* rhombohedral Ag1 Cu1 (space group R-3m, rhombohedral), (11-20)-oriented surface, 6.9 Å thick film: r2SCAN (remark: doubtful) density of states within about 0.2 eV of the Fermi energy 0.266 states/eV per atom
* SrInSn4 (space group Immm): r2SCAN density of states within about 0.2 eV of the Fermi energy 0.368 states/eV per atom
* orthorhombic Er1 I1 Se1 (space group Pmmn, orthorhombic): rVV10 (remark: not the ground state; doubtful) density of states within about 0.2 eV of the Fermi energy 1.635 states/eV per atom
* hexagonal Ge1 Pd1 Ti1 (space group P-6m2, hexagonal): r2SCAN density of states within about 0.2 eV of the Fermi energy 0.486 states/eV per atom, polycrystalline shear modulus in the Voigt-Reuss-Hill approximation 62.22 GPa, isotropic Young's modulus in the Voigt–Reuss–Hill (VRH) scheme 165.3 GPa, C11 280.1 GPa, C12 165.4 GPa, C13 90.41 GPa
* monoclinic Al1 Au1 Ca1 Mg1 (space group C2/m, monoclinic), (001)-oriented surface, 15.1 Å thick film: HSE06 density of states within about 0.2 eV of the Fermi energy 0.339 states/eV per atom
* orthorhombic Ag1 Au1 Sn8 (space group C222, orthorhombic), (100)-plane biaxial strain: +1%: HSE06 density of states within about 0.2 eV of the Fermi energy 0.406 states/eV per atom, mean in-plane stress (negative in compression) 0.786 GPa
* tetragonal Ag3 Au1 La4 (space group P4/mmm, tetragonal): LAK density of states within about 0.2 eV of the Fermi energy 0.959 states/eV per atom
* tetragonal Ca1 Cd3 La2 (space group P4/mmm, tetragonal): HSE06 density of states within about 0.2 eV of the Fermi energy 0.743 states/eV per atom
* Sr3ZnGa3Si2 (space group P-62m): r2SCAN density of states within about 0.2 eV of the Fermi energy 0.279 states/eV per atom
* tetragonal Ge1 Ir8 (space group I4/mmm, tetragonal): vdW-DF-cx density of states within about 0.2 eV of the Fermi energy 1.194 states/eV per atom
* tetragonal Ge3 Nb4 Ta1 (space group I4/mcm, tetragonal), (100)-oriented surface, 10.1 Å thick film: r2SCAN density of states within about 0.2 eV of the Fermi energy 0.773 states/eV per atom
* tetragonal Ir2 Mo1 Ti1 Y1 (space group I-4m2, tetragonal): r2SCAN+D3(BJ)-ATM density of states within about 0.2 eV of the Fermi energy 0.637 states/eV per atom